{"compound": "monoclinic BiBa2TlO6", "space_group": "No. 12", "method": "r2SCAN", "field gradient Vzz (Bi) [×10²¹ V/m²]": 2.98, "field gradient's asymmetry (Bi)": 1, "quadrupole coupling size (Bi) [MHz]": 30.4, "highest NQR line (Bi) [MHz]": 4.63}
{"compound": "orthorhombic NiCoMg", "space_group": "No. 74", "method": "r2SCAN", "field gradient Vzz (Mg) [×10²¹ V/m²]": 0.12, "field gradient's asymmetry (Mg)": 0.48, "quadrupole coupling size (Mg) [MHz]": 0.584, "highest NQR line (Mg) [MHz]": 0.168, "field gradient Vzz (Co) [×10²¹ V/m²]": -5.03, "field gradient's asymmetry (Co)": 0.38}
{"compound": "tetragonal PbLi2GeS4", "space_group": "No. 121", "method": "r2SCAN", "field gradient Vzz (Li) [×10²¹ V/m²]": 0.184, "field gradient's asymmetry (Li)": 0.00, "quadrupole coupling size (Li) [MHz]": 0.178, "highest NQR line (Li) [MHz]": 0.089, "field gradient Vzz (Pb) [×10²¹ V/m²]": 2.07, "field gradient's asymmetry (Pb)": 0.00}
{"compound": "cubic Cu6PdMg12", "space_group": "No. 204", "method": "r2SCAN", "field gradient Vzz (Mg) [×10²¹ V/m²]": 1.19, "field gradient's asymmetry (Mg)": 0.61, "quadrupole coupling size (Mg) [MHz]": 5.71, "highest NQR line (Mg) [MHz]": 1.61, "field gradient Vzz (Pd) [×10²¹ V/m²]": 0.00, "field gradient Vzz (Cu) [×10²¹ V/m²]": 1.59}
{"compound": "orthorhombic ZnIr3Ca3", "space_group": "No. 63", "method": "r2SCAN", "field gradient Vzz (Zn) [×10²¹ V/m²]": 9.88, "field gradient's asymmetry (Zn)": 0.94, "quadrupole coupling size (Zn) [MHz]": 29.2, "highest NQR line (Zn) [MHz]": 7.79}
{"compound": "WMoTe4", "space_group": "Cmm2", "method": "r2SCAN+rVV10", "field gradient Vzz (W) [×10²¹ V/m²]": -19.6, "field gradient's asymmetry (W)": 0.03, "field gradient Vzz (Mo) [×10²¹ V/m²]": -7.10, "field gradient's asymmetry (Mo)": 0.14, "quadrupole coupling size (Mo) [MHz]": 3.78, "highest NQR line (Mo) [MHz]": 1.13}
{"compound": "CaAgSbTe3", "space_group": "P21/m", "method": "r2SCAN+rVV10", "field gradient Vzz (Sb) [×10²¹ V/m²]": -6.37, "field gradient's asymmetry (Sb)": 0.39, "quadrupole coupling size (Sb) [MHz]": 83.6, "highest NQR line (Sb) [MHz]": 24.4}
{"compound": "monoclinic Zr2ZnAg2F14", "space_group": "No. 12", "method": "r2SCAN", "field gradient Vzz (Zr) [×10²¹ V/m²]": 2.22, "field gradient's asymmetry (Zr)": 0.94, "quadrupole coupling size (Zr) [MHz]": 9.43, "highest NQR line (Zr) [MHz]": 2.52}